- Zr₂VCo₂Cu in P2₁/m, monoclinic: PBEsol unit cell volume (12 atoms) 170.5 Å³
- LaScO₃ (lanthanum scandate) in R3̄c, rhombohedral: HSE06 unit cell volume (hexagonal axes, 30 atoms) 396.9 Å³
- InGa₂ in I4/mmm, tetragonal: HSE12s (remark: doubtful: the k-mesh, or the interpolation on it, may be too coarse) unit cell volume (6 atoms) 128.4 Å³
- Cs₂SnBr₃Cl₃ in Fmm2, orthorhombic: PBEsol unit cell volume 1191 Å³, number of formula units Z 4
- AgSiTe2 in P-1: r²SCAN+rVV10 unit cell volume 458.1 Å³, number of atoms in the cell 16
- B27 titanium monosilicide: r²SCAN+D4 unit cell volume 117.0 Å³, number of formula units Z 4, volume per atom 14.62 Å³
- PdAu in R3̄m, rhombohedral: PBEsol unit cell volume (hexagonal axes, Z = 3) 94.49 Å³
- MnPdNi₂ in I4/mmm, tetragonal: SevenNet-0 (machine-learned potential) unit cell volume 102.8 Å³, number of atoms in the cell 8
- Li2CrO2 in P-3m1: r²SCAN+rVV10 (remark: not the ground state) unit cell volume (Z = 1) 63.24 Å³
- Mg₂PbSe₃ in C2/m, monoclinic: r2SCAN unit cell volume (Z = 2) 281.0 Å³
- Ga₂B₂AsBi₃ in C2, monoclinic: HSE06 unit cell volume 373.1 Å³, number of formula units Z 2
- Mn6SiGeC2 in I-42m: SevenNet-l3i5 (machine-learned potential) unit cell volume 220.1 Å³, number of atoms in the cell 20, volume per atom 11.01 Å³
- MgSe₂ in Pnnm, orthorhombic: PBEsol unit cell volume (Z = 2) 136.8 Å³
- Al₃NbO₇ in Cmmm, orthorhombic: PBE unit cell volume (22 atoms) 234.4 Å³, volume per atom 10.65 Å³
- Sm₁₀Au₃As₈O₁₀ in I4/m, tetragonal: r2SCAN unit cell volume 1200 Å³, number of formula units Z 2
- cubic cesium cadmium bromide: r2SCAN unit cell volume (5 atoms) 170.9 Å³, volume per atom 34.17 Å³
- Sn₂Pb₆Se₅TeS₂ in Pm, monoclinic: PET-OMat-S (machine-learned potential) unit cell volume 478.9 Å³, number of formula units Z 1
- MnCo₂NiB₂ in Cm, monoclinic: LAK (remark: doubtful) unit cell volume 113.1 Å³, number of atoms in the cell 12
- Ca3Pm3TlCSbN in P4mm: r2SCAN unit cell volume 247.1 Å³, number of formula units Z 1, volume per atom 24.71 Å³
- GeSeS in P1̄, triclinic: r²SCAN+rVV10 unit cell volume 641.5 Å³, number of atoms in the cell 24
- YTiF₆ in Fm3̄m, cubic: r2SCAN unit cell volume 567.3 Å³, number of formula units Z 4
- chalcopyrite silver gallium telluride: PBEsol unit cell volume 476.1 Å³, number of atoms in the cell 16
- YPtZn₂ in Pmma, orthorhombic: r2SCAN unit cell volume (Z = 2) 141.9 Å³, volume per atom 17.74 Å³
- Cs2TeO4 in I4/mmm: r2SCAN unit cell volume 255.4 Å³, number of atoms in the cell 14